{"formula": "NbN(10-10) (P-6m2)/InSe(0001) (P63/mmc)", "xc": "r2SCAN+rVV10", "smallest cross-interface atomic separation [Å]": 3.26, "interface dipole Δ [eV]": 0.02}
{"formula": "GeO2(10-10) (P3121)/InGaN2(010) (Pmc21) [wurtzite (10-10)]", "xc": "r2SCAN+rVV10", "smallest cross-interface atomic separation [Å]": 1.82}
{"formula": "Bi(01-12) (R-3m)/AlF3(10-14) (R-3c)", "xc": "r2SCAN+rVV10", "smallest cross-interface atomic separation [Å]": 3.16, "interface dipole Δ [eV]": -0.37}
{"formula": "Fm-3m HfN(100) on Ia-3 La2O3(110)", "xc": "r2SCAN+rVV10", "smallest cross-interface atomic separation [Å]": 1.99, "interface dipole Δ [eV]": 1.55}
{"formula": "Ta2Ni(110) (I4/mcm)/FeAs2(101) (Pnnm)", "xc": "r2SCAN+rVV10", "smallest cross-interface atomic separation [Å]": 2.40, "interface dipole Δ [eV]": -0.822}
{"formula": "P-43m Cu3TaSe4(100) on Fm-3m CaS(100)", "xc": "r2SCAN+rVV10", "smallest cross-interface atomic separation [Å]": 2.18}
{"formula": "TiSi2(010) (Cmcm)/CaS(100) (Fm-3m)", "xc": "r2SCAN+rVV10", "smallest cross-interface atomic separation [Å]": 2.76, "interface dipole Δ [eV]": 0.80}
{"formula": "AuSn(10-10) (P63/mmc)/InSe(0001) (P63/mmc)", "xc": "r2SCAN+rVV10", "smallest cross-interface atomic separation [Å]": 2.97, "interface dipole Δ [eV]": -0.03}
{"formula": "Pm-3n Mo3Ge(100) on Pca21 ZrO2(100)", "xc": "r2SCAN+rVV10", "smallest cross-interface atomic separation [Å]": 2.04, "interface dipole Δ [eV]": -0.600}
{"formula": "NbB2(0001) (P6/mmm)/6H SiC(0001)B", "xc": "r2SCAN+rVV10", "smallest cross-interface atomic separation [Å]": 2.37, "interface dipole Δ [eV]": -0.41}
{"formula": "NbN(100) (Fm-3m)/Cu2GeSe3(010) (Cc)", "xc": "r2SCAN+rVV10", "smallest cross-interface atomic separation [Å]": 2.66, "interface dipole Δ [eV]": -1.85}
{"formula": "Fm-3m Cu(100) on Pcca BiGaO3(100)", "xc": "r2SCAN+rVV10", "smallest cross-interface atomic separation [Å]": 1.92, "interface dipole Δ [eV]": 0.641}
{"formula": "CrB(010) (Cmcm)/CdZnTe2(100) (P-4m2) [zincblende (110)]", "xc": "r2SCAN+rVV10", "smallest cross-interface atomic separation [Å]": 2.24, "interface dipole Δ [eV]": -0.14}
{"formula": "TaN(11-20) (P-62m)/BaTiO3(100) (P4mm)", "xc": "r2SCAN+rVV10", "smallest cross-interface atomic separation [Å]": 1.85}
{"formula": "V2C(111) (Pbcn)/HoAuSn(100) (F-43m)", "xc": "r2SCAN+rVV10", "smallest cross-interface atomic separation [Å]": 2.13, "interface dipole Δ [eV]": -0.123}
{"formula": "Co2FeAl(110) (Fm-3m)/Ga2AsP(100) (P-4m2) [zincblende (110)]", "xc": "r2SCAN+rVV10", "smallest cross-interface atomic separation [Å]": 2.17, "interface dipole Δ [eV]": 0.54}
{"formula": "P63/mmc AuSn(10-10) on P-3m1 BaMg2P2(10-11)", "xc": "r2SCAN+rVV10", "smallest cross-interface atomic separation [Å]": 2.62, "interface dipole Δ [eV]": 1.44}
{"formula": "NiAl(110) (Pm-3m)/ZrSe2(0001) (P-3m1)", "xc": "r2SCAN+rVV10", "smallest cross-interface atomic separation [Å]": 2.40, "interface dipole Δ [eV]": -0.348}
{"formula": "Pm-3m NiAl(111) on Cmcm AgCuS(100)", "xc": "r2SCAN+rVV10", "smallest cross-interface atomic separation [Å]": 2.20, "interface dipole Δ [eV]": -0.41}
{"formula": "SrGa4(101) (I4/mmm)/Al4CO4(010) (Cmc21)", "xc": "r2SCAN+rVV10", "smallest cross-interface atomic separation [Å]": 1.92, "interface dipole Δ [eV]": 0.00}
{"formula": "ZnTe(100) (F-43m)/Ba3P4(110) (Fdd2)", "xc": "r2SCAN+rVV10", "smallest cross-interface atomic separation [Å]": 2.29}
{"formula": "P4/mmm MnPt(110) on P21/c SrNb2O6(010)", "xc": "r2SCAN+rVV10", "smallest cross-interface atomic separation [Å]": 1.90, "interface dipole Δ [eV]": 0.85}
{"formula": "P63/mmc Cr2AlC(0001) on P42/mnm SnO2(101)", "xc": "r2SCAN+rVV10", "smallest cross-interface atomic separation [Å]": 1.83, "interface dipole Δ [eV]": -1.15}
{"formula": "PrH2(111) (Fm-3m)/Ga7Te10(01-12) (R32)", "xc": "r2SCAN+rVV10", "smallest cross-interface atomic separation [Å]": 2.96, "interface dipole Δ [eV]": -1.73}